DFT results

ordered LiVSe1.5S0.5 [#156] / r2SCAN shifted to the HSE06 gap / refractive index at long wavelengths: 3.24 / electronic permittivity: 10.5 / refractive index at 589 nm: 3.41 / birefringence at long wavelengths: 0.845 / birefringence at 589 nm: 1.365 / onset of direct absorption at 1 per μm: 1.36 eV
Bi1 Na3 Sc2 Se6 [#12] / r2SCAN shifted to the HSE06 gap+SOC / refractive index at long wavelengths: 2.67 / electronic permittivity: 7.11 / refractive index at 589 nm: 2.97 / birefringence at long wavelengths: 0.256 / birefringence at 589 nm: 0.396 / Abbe number: 5.2
In1 Sb1 Te3 [#62] / r2SCAN+rVV10 shifted to the HSE06 gap / refractive index at long wavelengths: 3.77 / electronic permittivity: 14.2 / refractive index at 589 nm: 4.91 / birefringence at long wavelengths: 0.317 / birefringence at 589 nm: 1.195 / onset of direct absorption at 1 per μm: 1.21 eV
KCeMnTe3 [Cmcm] / r2SCAN+rVV10 shifted to the HSE06 gap / refractive index at long wavelengths: 2.36 / electronic permittivity: 5.56 / refractive index at 589 nm: 2.51 / birefringence at long wavelengths: 0.146 / birefringence at 589 nm: 0.201 / onset of direct absorption at 1 per μm: 2.45 eV
indium monoiodide [#63] / r2SCAN+rVV10 shifted to the HSE06 gap / refractive index at long wavelengths: 2.99 / electronic permittivity: 8.94 / refractive index at 589 nm: 3.76 / birefringence at long wavelengths: 0.240 / birefringence at 589 nm: 0.795 / onset of direct absorption at 1 per μm: 1.66 eV [experiment: electronic permittivity = 7.7]
manganese dicyanamide (Mn(dca)2) / r2SCAN shifted to the HSE06 gap / refractive index at long wavelengths: 1.69 / electronic permittivity: 2.85 / refractive index at 589 nm: 1.72 / birefringence at long wavelengths: 0.507 / birefringence at 589 nm: 0.538 / Abbe number: 36
ordered Mg0.25Cd0.5Zn0.25Se [#82] / r2SCAN+rVV10 shifted to the HSE06 gap / refractive index at long wavelengths: 2.37 / electronic permittivity: 5.62 / refractive index at 589 nm: 2.58 / birefringence at long wavelengths: 0.016 / birefringence at 589 nm: 0.016 / onset of direct absorption at 1 per μm: 2.26 eV
FrMgI3 [P63/mmc] / r2SCAN+rVV10 shifted to the HSE06 gap / refractive index at long wavelengths: 1.95 / electronic permittivity: 3.80 / refractive index at 589 nm: 2.00 / birefringence at long wavelengths: 0.001 / birefringence at 589 nm: 0.002 / Abbe number: 26